First-principles data

* Sr$_2$P$_2$TeO$_9$ (P$\bar{1}$): r2SCAN shifted to the HSE06 gap optical absorption edge at 1 μm⁻¹ (direct transitions only) 5.28 eV, calculated E$_{onset}$ − E$_g$ 0.19 eV, optical absorption edge at 10 μm⁻¹ (direct transitions only) 6.05 eV, direct contribution to the absorption coefficient at 589 nm 0.00 per μm, η$_{max}$ of an ideal 0.5 μm thick solar cell (direct transitions only) 0.0 %
* KLiRhF$_5$ (C2/c): r2SCAN shifted to the HSE06 gap optical absorption edge at 1 μm⁻¹ (direct transitions only) 4.02 eV, calculated E$_{onset}$ − E$_g$ 0.48 eV, optical absorption edge at 10 μm⁻¹ (direct transitions only) 4.07 eV, direct contribution to the absorption coefficient at 589 nm 0.00 per μm, η$_{max}$ of an ideal 0.5 μm thick solar cell (direct transitions only) 0.2 %
* C$_{13}$H$_{22}$N$_2$O (P$\bar{1}$): r2SCAN+rVV10 shifted to the HSE06 gap optical absorption edge at 1 μm⁻¹ (direct transitions only) 6.10 eV, calculated E$_{onset}$ − E$_g$ 0.04 eV, optical absorption edge at 10 μm⁻¹ (direct transitions only) 6.90 eV, direct contribution to the absorption coefficient at 589 nm 0.00 per μm, η$_{max}$ of an ideal 0.5 μm thick solar cell (direct transitions only) 0.0 %
* CuAl6(PO4)4(OH)8·4H2O (P-1): r2SCAN shifted to the HSE06 gap optical absorption edge at 1 μm⁻¹ (direct transitions only) 4.94 eV, calculated E$_{onset}$ − E$_g$ 0.75 eV, optical absorption edge at 10 μm⁻¹ (direct transitions only) 6.21 eV, direct contribution to the absorption coefficient at 589 nm 0.00 per μm, η$_{max}$ of an ideal 0.5 μm thick solar cell (direct transitions only) 0.0 %